Task: estimate the PET-OMAD-S (machine-learned potential) result for AlCoCu2 [P4/mmm] (remark: without LO-TO splitting).
Answer: maximum zone-center phonon frequency (no LO-TO splitting) 327 cm⁻¹

Task: estimate the PBEsol result for GaN3Sc2 [I4/mmm] (uniaxial [001] strain of -4.5%).
Answer: average lateral strain 1.488 %

Task: estimate the r2SCAN with independent particles and HSE06's gap, where absorption reaches 1 per μm result for Ba2InAlO5 [P63/mmc].
Answer: optical absorption edge taken at α = 1 μm⁻¹ 3.65 eV

Task: estimate the VASP (PBEsol with hybrid band edges) result for Cd-doped GaSe (10^19 cm⁻³) grown at 650 °C with an anion share of 1.
Answer: common logarithm of the number of holes per cubic centimeter 16.17, base-10 logarithm of the compensating charge per cubic centimeter 18.66, log10 dopant solubility [cm^-3] 16.83 and supersaturation (μ − μ_sat) 0.564 eV

Task: estimate the r²SCAN result for CoKMo2O8 [P-3m1].
Answer: mean atomic volume 15.5 Å3/atom

Task: estimate the HSE06@PBE result for GeO7SiY2 [Cm] (lattice fixed to that of La2GeSiO7).
Answer: calculated E_gap 5.39 eV

Task: estimate the r2SCAN+rVV10, averaged at 300 K result for chalcopyrite As2CdSi.
Answer: average effective mass of holes 0.29 m_e

Q: What does MACE-MPA-0 (machine-learned potential) give for AlInP2 [P3m1] (-1.5% equibiaxial strain in (0001))?
A: The mean atomic volume is 23.1 Å3/atom.